IrBiP (space group No. 14) by r2SCAN meta-GGA → hole mass (at 3° from [10−1]) 0.22 m_e, hole mass (along b) 0.46 m_e, hole mass (at 3° from [101]) 1.1 m_e